Simulation summary

V2BeB3 (space group P63/mmc) | DFT-r2SCAN | cell volume (Z = 2) 96.72 Å³
rhombohedral Li7SbO6 (space group R3, rhombohedral) | DFT-PBE | cell volume (hexagonal axes, Z = 3) 399.8 Å³
rhombohedral AsNi2GaO6 (space group R3, rhombohedral) | MACE-MPA-0 (machine-learned potential) | cell volume (hexagonal axes, 30 atoms) 298.5 Å³ | volume per atom 9.951 Å³
CaPbTeO6 (space group P42nm) | r2SCAN+rVV10 | cell volume 237.4 Å³ | number of atoms in the cell 18